With r²SCAN+D4, we obtain for C2NS2Cl3 in P2_1 a total magnetic moment of 0.00 μB per formula unit.
Calculations on Nd2CuSnO6 in P2_1/m with r²SCAN (remark: 4f moments left out) yield a total magnetic moment of 0.00 μB per formula unit.
With r²SCAN, we obtain for Li3AlN2 in Ibam a total magnetic moment of 0.00 μB per formula unit.
With r²SCAN, we obtain for LiLu2In in Fm-3m a total magnetic moment of 0.00 μB per formula unit.
Calculations on NbCo2Ti in Fm-3m with LDA yield a total magnetic moment of 0.00 μB per formula unit.
Calculations on Ca2LaNi8Pt in R-3m with r²SCAN yield a total magnetic moment of 2.36 μB per formula unit.
Calculations on TaTe5 in Cmcm with r²SCAN+rVV10 yield a total magnetic moment of 0.00 μB per formula unit.
Calculations on Y3Sc2Ga3O12 garnet with r²SCAN yield a total magnetic moment of 0.00 μB per formula unit.
Calculations on W2FeB2 in P4/mbm with TPSS (remark: other calculations of this phase find no net moment) yield a total magnetic moment of 1.77 μB per formula unit.
Calculations on Ga4Al6Sn in Immm with LDA yield a total magnetic moment of 0.00 μB per formula unit.
With r²SCAN, we obtain for LaFe2Ga in P6_3/mmc (remark: doubtful: two programs disagree under PBEsol; another spin order may be lower) a total magnetic moment of 4.41 μB per formula unit.
With r²SCAN+rVV10, we obtain for GeV2Se5 in P-1 a total magnetic moment of 3.00 μB per formula unit.
With GGA-PBE, we obtain for Rb3Ca2H7 in I4/mmm a total magnetic moment of 0.00 μB per formula unit.
Calculations on Sc3V2Si4 in P2_1/c with GGA-PBE yield a total magnetic moment of 0.00 μB per formula unit.
Calculations on CsPt2Ge2 in I4/mmm with r²SCAN yield a total magnetic moment of 0.00 μB per formula unit.
Calculations on FeCdGe2As4 in I-4 with GGA-PBEsol (remark: another spin order may be lower) yield a total magnetic moment of 2.87 μB per formula unit.